First-principles data

## monoclinic NaSbS₂, S_Sb
r²SCAN with HSE06 band edges results
remark: further charges may be stable
zero phonon line (electron capture at charge +1): 1.40 eV
relaxation energy (electron capture at charge +1): 1.08 eV
mean phonon energy (electron capture at charge +1): 14 meV
lower bound on the Huang Rhys factor (electron capture at charge +1): 76.8
classical barrier to nonradiative capture (electron capture at charge +1): 0.02 eV

## tetragonal Ba₄Sn₃O₁₀ (space group I4/mmm), N_O, Wyckoff 4c, x = 0, y = 0.5, z = 0
r²SCAN with HSE06 band edges results
zero phonon line (hole capture at charge -1): 2.31 eV
relaxation energy (hole capture at charge -1): 0.86 eV
mean phonon energy (hole capture at charge -1): 47 meV
lower bound on the Huang Rhys factor (hole capture at charge -1): 18.3
classical barrier to nonradiative capture (hole capture at charge -1): 0.60 eV
emission peak if radiative (hole capture at charge -1): 1.44 eV

## orthorhombic Mg₃SeS₂ (space group Immm), Vac_Se
r²SCAN with HSE06 band edges results
remark: further charges may be stable
zero phonon line (hole capture at charge +1): 1.85 eV
relaxation energy (hole capture at charge +1): 0.78 eV
mean phonon energy (hole capture at charge +1): 37 meV
classical barrier to nonradiative capture (hole capture at charge +1): 0.37 eV
emission peak if radiative (hole capture at charge +1): 1.07 eV

## orthorhombic CuNiSbS₃ (space group P2₁2₁2₁), Fe_Ni
r²SCAN with HSE06 band edges results
remark: further charges may be stable
zero phonon line (electron capture at charge +1): 0.77 eV
relaxation energy (electron capture at charge +1): 0.10 eV
emission peak if radiative (electron capture at charge +1): 0.67 eV
emission width at 300 K (electron capture at charge +1): 0.17 eV

## triclinic AgP₁₅ (space group P-1), S_P, 2i Wyckoff site with reduced coordinates (0.37, 0.55, 0.63)
r²SCAN+rVV10 with HSE06 band edges results
remark: further charges may be stable
zero phonon line (hole capture at charge -1): 1.18 eV
relaxation energy (hole capture at charge -1): 0.24 eV
mean phonon energy (hole capture at charge -1): 21 meV
lower bound on the Huang Rhys factor (hole capture at charge -1): 11.2
classical barrier to nonradiative capture (hole capture at charge -1): 0.95 eV
emission peak if radiative (hole capture at charge -1): 0.95 eV

## Ba2InGaO5 (space group Imma), O vacancy, site 8g at 0.25 0.01 0.25
r²SCAN with HSE06 band edges results
remark: further charges may be stable
zero phonon line (hole capture at charge +1): 1.94 eV
relaxation energy (hole capture at charge +1): 0.78 eV
mean phonon energy (hole capture at charge +1): 45 meV
lower bound on the Huang Rhys factor (hole capture at charge +1): 17.5
classical barrier to nonradiative capture (hole capture at charge +1): 0.43 eV
emission peak if radiative (hole capture at charge +1): 1.16 eV

## rhombohedral Li₈PbO₆ (space group R-3), F_O
r²SCAN with HSE06 band edges results
zero phonon line (hole capture at charge 0): 3.21 eV
mean phonon energy (hole capture at charge 0): 63 meV

## monoclinic AlTaO₄ (space group C2/m), N_O, 4i Wyckoff site with reduced coordinates (0.36, 0, 0.3)
r²SCAN with HSE06 band edges results
remark: further charges may be stable
zero phonon line (electron capture at charge 0): 3.33 eV
relaxation energy (electron capture at charge 0): 1.21 eV
mean phonon energy (electron capture at charge 0): 64 meV
lower bound on the Huang Rhys factor (electron capture at charge 0): 18.8
emission peak if radiative (electron capture at charge 0): 2.12 eV

## Na2CaP2S6·8H2O (space group C2/c), H vacancy, site 8f at 0.14 0.5 0.8
r²SCAN+rVV10 with HSE06 band edges results
zero phonon line (electron capture at charge +1): 2.65 eV
classical barrier to nonradiative capture (electron capture at charge +1): 0.04 eV

## monoclinic Ba₃P₂Se₈ (space group P2₁/c), N_Se, 4e (0.12, 0.55, 0.15)
r²SCAN+rVV10 with HSE06 band edges results
remark: further charges may be stable
zero phonon line (electron capture at charge 0): 1.36 eV
relaxation energy (electron capture at charge 0): 0.65 eV
mean phonon energy (electron capture at charge 0): 37 meV
classical barrier to nonradiative capture (electron capture at charge 0): 0.19 eV
emission peak if radiative (electron capture at charge 0): 0.71 eV
emission width at 300 K (electron capture at charge 0): 0.47 eV

## orthorhombic ordered ZnTe₀.₈S₀.₂ (space group Imm2), Fe_Zn, Wyckoff position 2a (0, 0, 0)
r²SCAN+rVV10 with HSE06 band edges results
zero phonon line (hole capture at charge -1): 1.52 eV
relaxation energy (hole capture at charge -1): 0.14 eV
emission peak if radiative (hole capture at charge -1): 1.38 eV
emission width at 300 K (hole capture at charge -1): 0.20 eV

## orthorhombic ordered CdSe₀.₇₅S₀.₂₅ (space group Pmn2₁), Vac_Se, Wyckoff position 2a (0, 0.16, 0.62)
r²SCAN+rVV10 with HSE06 band edges results
remark: further charges may be stable
zero phonon line (electron capture at charge +1): 1.25 eV
mean phonon energy (electron capture at charge +1): 10 meV
classical barrier to nonradiative capture (electron capture at charge +1): 0.01 eV

## α-Si₃N₄, Be_Si, Wyckoff 6c, x = 0.09, y = 0.83, z = 0.29
DD-RSH-CAM results
remark: further charges may be stable
zero phonon line (electron capture at charge -1): 4.86 eV
relaxation energy (electron capture at charge -1): 1.03 eV
mean phonon energy (electron capture at charge -1): 94 meV
lower bound on the Huang Rhys factor (electron capture at charge -1): 10.9
classical barrier to nonradiative capture (electron capture at charge -1): 3.55 eV
emission peak if radiative (electron capture at charge -1): 3.82 eV

## BaNb2O6 (space group Pbam), interstitial O
r²SCAN with HSE06 band edges results
zero phonon line (electron capture at charge -1): 2.33 eV
relaxation energy (electron capture at charge -1): 1.39 eV
mean phonon energy (electron capture at charge -1): 59 meV
lower bound on the Huang Rhys factor (electron capture at charge -1): 23.5
emission peak if radiative (electron capture at charge -1): 0.94 eV

## tetragonal Ag₂MgGeS₄ (space group I-4), N_S
r²SCAN with HSE06 band edges results
zero phonon line (electron capture at charge 0): 1.51 eV
relaxation energy (electron capture at charge 0): 0.21 eV
mean phonon energy (electron capture at charge 0): 43 meV
lower bound on the Huang Rhys factor (electron capture at charge 0): 4.8
classical barrier to nonradiative capture (electron capture at charge 0): 2.07 eV
emission peak if radiative (electron capture at charge 0): 1.31 eV

## tetragonal BaTiO3 (space group P4mm), As on O's site, site 1b at 0.5 0.5 0.04
r²SCAN with HSE06 band edges results
remark: further charges may be stable; By its imaginary polar vibration the perfect crystal would distort at 0 K, and these numbers are for the undistorted form
zero phonon line (hole capture at charge -1): 2.35 eV
relaxation energy (hole capture at charge -1): 0.68 eV
mean phonon energy (hole capture at charge -1): 61 meV
lower bound on the Huang Rhys factor (hole capture at charge -1): 11.3
classical barrier to nonradiative capture (hole capture at charge -1): 1.01 eV
emission peak if radiative (hole capture at charge -1): 1.66 eV

## trigonal Ca₂MgO₃ (space group P-3m1), Eu_Ca
r²SCAN with HSE06 band edges results
zero phonon line (hole capture at charge 0): 3.27 eV

## Lu3AlO6 (space group Cmc21), O vacancy, site 8b at 0.16 0.02 0.27
r²SCAN with HSE06 band edges results
remark: further charges may be stable
zero phonon line (hole capture at charge +1): 3.30 eV
relaxation energy (hole capture at charge +1): 1.17 eV
mean phonon energy (hole capture at charge +1): 46 meV
lower bound on the Huang Rhys factor (hole capture at charge +1): 25.5
classical barrier to nonradiative capture (hole capture at charge +1): 0.98 eV
emission peak if radiative (hole capture at charge +1): 2.14 eV

## orthorhombic YAgSe₂ (space group P2₁2₁2₁), Seᵢ
r²SCAN with HSE06 band edges results
remark: further charges may be stable
zero phonon line (hole capture at charge -1): 1.43 eV
relaxation energy (hole capture at charge -1): 0.84 eV
mean phonon energy (hole capture at charge -1): 17 meV
lower bound on the Huang Rhys factor (hole capture at charge -1): 49.9
classical barrier to nonradiative capture (hole capture at charge -1): 0.11 eV
emission peak if radiative (hole capture at charge -1): 0.59 eV

## minrecordite (CaZn(CO₃)₂), Al_Zn
r²SCAN with HSE06 band edges results
remark: further charges may be stable
zero phonon line (hole capture at charge 0): 4.37 eV
relaxation energy (hole capture at charge 0): 2.38 eV
mean phonon energy (hole capture at charge 0): 93 meV
lower bound on the Huang Rhys factor (hole capture at charge 0): 25.5
classical barrier to nonradiative capture (hole capture at charge 0): 0.41 eV
emission peak if radiative (hole capture at charge 0): 1.99 eV

## monoclinic C₁₂H₁₀MgO₅S (space group C2/c), Vac_H, frac. coords [0.19, 0.31, 0.2], Wyckoff symbol 8f
r²SCAN+rVV10 with HSE06 band edges results
zero phonon line (hole capture at charge -1): 2.96 eV
relaxation energy (hole capture at charge -1): 0.76 eV
mean phonon energy (hole capture at charge -1): 107 meV
classical barrier to nonradiative capture (hole capture at charge -1): 1.59 eV
emission peak if radiative (hole capture at charge -1): 2.20 eV
emission width at 300 K (hole capture at charge -1): 0.68 eV

## tetragonal AgCd₂AlTe₄ (space group I-42m), F_Te
r²SCAN+rVV10 with HSE06 band edges results
zero phonon line (electron capture at charge 0): 1.31 eV
relaxation energy (electron capture at charge 0): 0.73 eV
mean phonon energy (electron capture at charge 0): 13 meV
classical barrier to nonradiative capture (electron capture at charge 0): 0.12 eV
emission peak if radiative (electron capture at charge 0): 0.58 eV
emission width at 300 K (electron capture at charge 0): 0.46 eV

## Ba2LaTaO6 (space group P21/c), La vacancy
r²SCAN with HSE06 band edges results
remark: further charges may be stable
zero phonon line (electron capture at charge +2): 3.73 eV

## monoclinic TiGeO₄ (space group P2₁/c), Vac_Ti
r²SCAN with HSE06 band edges results
zero phonon line (electron capture at charge -3): 2.11 eV
relaxation energy (electron capture at charge -3): 0.94 eV
mean phonon energy (electron capture at charge -3): 58 meV
lower bound on the Huang Rhys factor (electron capture at charge -3): 16.1
classical barrier to nonradiative capture (electron capture at charge -3): 0.37 eV
emission peak if radiative (electron capture at charge -3): 1.17 eV

## InAl3As4 (space group P-43m), Al vacancy
r²SCAN with HSE06 band edges results
zero phonon line (electron capture at charge -1): 1.20 eV
relaxation energy (electron capture at charge -1): 0.18 eV
mean phonon energy (electron capture at charge -1): 26 meV
lower bound on the Huang Rhys factor (electron capture at charge -1): 6.9
classical barrier to nonradiative capture (electron capture at charge -1): 1.44 eV
emission peak if radiative (electron capture at charge -1): 1.02 eV

## triclinic Bi₆Ti₃TeO₁₈ (space group P1), Vac_O, Wyckoff position 1a (0.39, 0.04, 0.91)
r²SCAN with HSE06 band edges results
remark: further charges may be stable
zero phonon line (hole capture at charge 0): 3.15 eV
relaxation energy (hole capture at charge 0): 1.11 eV
mean phonon energy (hole capture at charge 0): 33 meV
classical barrier to nonradiative capture (hole capture at charge 0): 0.93 eV
emission peak if radiative (hole capture at charge 0): 2.03 eV
emission width at 300 K (hole capture at charge 0): 0.60 eV

## triclinic MgGe₂O₅ (space group P-1), Vac_Ge, 2i Wyckoff site with reduced coordinates (0.31, 0.68, 0.76)
r²SCAN with HSE06 band edges results
remark: further charges may be stable
zero phonon line (hole capture at charge -3): 2.35 eV
relaxation energy (hole capture at charge -3): 0.85 eV
emission peak if radiative (hole capture at charge -3): 1.49 eV

## orthorhombic Ta₃N₅, P_N, frac. coords [0, 0.31, 0.07], Wyckoff symbol 8f
r²SCAN with HSE06 band edges results
remark: further charges may be stable
zero phonon line (hole capture at charge +3): 1.85 eV
relaxation energy (hole capture at charge +3): 0.50 eV
mean phonon energy (hole capture at charge +3): 59 meV
lower bound on the Huang Rhys factor (hole capture at charge +3): 8.5
emission peak if radiative (hole capture at charge +3): 1.35 eV

## orthorhombic RbNa₂BO₃ (space group Pmmn), N_O, Wyckoff position 4f (0.54, 0.25, 0.66)
r²SCAN with HSE06 band edges results
remark: further charges may be stable
zero phonon line (hole capture at charge -1): 3.15 eV
relaxation energy (hole capture at charge -1): 0.97 eV
mean phonon energy (hole capture at charge -1): 89 meV
lower bound on the Huang Rhys factor (hole capture at charge -1): 10.8
emission peak if radiative (hole capture at charge -1): 2.18 eV

## monoclinic CdPtGeO₅ (space group C2/c), Co_Pt
r²SCAN with HSE06 band edges results
zero phonon line (electron capture at charge 0): 1.30 eV
relaxation energy (electron capture at charge 0): 0.61 eV
mean phonon energy (electron capture at charge 0): 64 meV
lower bound on the Huang Rhys factor (electron capture at charge 0): 9.6
classical barrier to nonradiative capture (electron capture at charge 0): 0.20 eV
emission peak if radiative (electron capture at charge 0): 0.69 eV

## monoclinic ordered Sc₀.₂₅Al₀.₇₅N (space group Cm), C_N, Wyckoff position 2a (0.3, 0, 0.29)
r²SCAN with HSE06 band edges results
zero phonon line (electron capture at charge 0): 3.24 eV

## cinnabar-type HgSe (space group P3₂21), Seᵢ
r²SCAN+rVV10 with HSE06 band edges results
zero phonon line (electron capture at charge +1): 1.03 eV
relaxation energy (electron capture at charge +1): 0.26 eV
mean phonon energy (electron capture at charge +1): 18 meV
lower bound on the Huang Rhys factor (electron capture at charge +1): 14.3
classical barrier to nonradiative capture (electron capture at charge +1): 0.58 eV
emission peak if radiative (electron capture at charge +1): 0.77 eV